DFT results

| crystal | symmetry | method | result |
|---|---|---|---|
| Al4PAs2Sb | P-42m, #111 | r2SCAN | conventional cell volume 190.3 Å³; number of formula units Z 1 |
| GaSbO4 | I4_1md, #109 | r2SCAN | conventional cell volume 258.0 Å³; number of formula units Z 4 |
| InGaP2 | P3m1, #156 | GFN1-xTB (tight binding) | unit cell volume 193.1 Å³; number of formula units Z 2 |
| Cd5SeTe4 | R3m, #160 | r²SCAN+D3(BJ)-ATM | unit cell volume (hexagonal axes) 1003 Å³; number of formula units Z 3; volume per atom 33.44 Å³ |